DFT results

compound, space group, method, result
Ca2Ge7O16, P-4b2, r²SCAN, NLO coefficient d_powder 0.25 pm/V; d_max for E(2ω) ∥ E(ω) 0.34 pm/V; nonlinear optical Miller delta δM 0.020 pm/V
FeSi4P4, P1, r²SCAN, NLO coefficient d_powder 26.5 pm/V; d_max for E(2ω) ∥ E(ω) 48.4 pm/V; nonlinear optical Miller delta δM 0.010 pm/V
YAgSe2, P2_12_12_1, r²SCAN, NLO coefficient d_powder 0.64 pm/V; d_max for E(2ω) ∥ E(ω) 0.88 pm/V; nonlinear optical Miller delta δM 0.002 pm/V
MgZn3S4, P-43m, r²SCAN, NLO coefficient d_powder 5.73 pm/V; d_max for E(2ω) ∥ E(ω) 7.83 pm/V; real part of the refractive index 2.229; nonlinear optical Miller delta δM 0.092 pm/V
InSnO2F, P4mm, r²SCAN, NLO coefficient d_powder 5.50 pm/V; d_max for E(2ω) ∥ E(ω) 12.6 pm/V; nonlinear optical Miller delta δM 0.129 pm/V
ordered CdSe0.5S0.5, I-42d, r²SCAN, NLO coefficient d_powder 19.1 pm/V; d_max for E(2ω) ∥ E(ω) 26.1 pm/V; nonlinear optical Miller delta δM 0.153 pm/V
Ca2ZnAsP, Cmc2_1, r²SCAN, NLO coefficient d_powder 8.53 pm/V; d_max for E(2ω) ∥ E(ω) 17.9 pm/V; nonlinear optical Miller delta δM 0.018 pm/V
AsP2O7, P1, r²SCAN, NLO coefficient d_powder 3.59 pm/V; d_max for E(2ω) ∥ E(ω) 7.65 pm/V; nonlinear optical Miller delta δM 0.454 pm/V
LiClO4·3H2O, P6_3mc, r²SCAN, NLO coefficient d_powder 0.28 pm/V; d_max for E(2ω) ∥ E(ω) 0.34 pm/V; nonlinear optical Miller delta δM 0.137 pm/V